r²SCAN+rVV10 run on CaPt(CN)4 [I4/m] finished: unit cell volume = 369.6 Å³, number of formula units Z = 2
r²SCAN+rVV10 run on monoclinic sodium cerium uranium selenide Na₂Ce₂USe₆ [C2/m] finished: unit cell volume = 641.7 Å³, number of formula units Z = 2
DFT (r2SCAN) run on Mg4Cd2TeSe5 [P1] finished: unit cell volume = 338.4 Å³, number of formula units Z = 1, volume per atom = 28.20 Å³
DFT (r2SCAN) run on rock-salt SnAs [Fm-3m] finished: unit cell volume = 190.1 Å³, number of atoms in the cell = 8
DFT (r2SCAN) run on NdRhSe3 [Cmcm] finished: unit cell volume (20 atoms) = 429.4 Å³, volume per atom = 21.47 Å³
mBEEF run on orthorhombic IrSiP [Pmn2₁] finished: unit cell volume = 88.59 Å³, number of atoms in the cell = 6, volume per atom = 14.76 Å³
r²SCAN+rVV10 run on trigonal C₃HBN [P3̄m1] finished: unit cell volume = 89.04 Å³, number of atoms in the cell = 12, volume per atom = 7.420 Å³
DFT-PBE run on hexagonal Ti₅SnBS₃ [P6₃mc] finished: unit cell volume = 306.2 Å³, number of formula units Z = 2